Computed values

According to SG4, orthorhombic Mn2FeNi (Pmm2) (at 4 gigapascals) has a density of states within about 0.2 eV of the Fermi energy of 1.154 states/eV per atom and an avg. Fermi velocity vF of 2.201 10⁵ m/s. According to WC, tetragonal NbRu2Fe (P4/mmm) has a density of states within about 0.2 eV of the Fermi energy of 0.808 states/eV per atom, an avg. Fermi velocity vF of 3.046 10⁵ m/s, an electron spin polarization in an energy window around EF of -45.51 % and a largest atomic spin magnetic moment of 3.009 μB.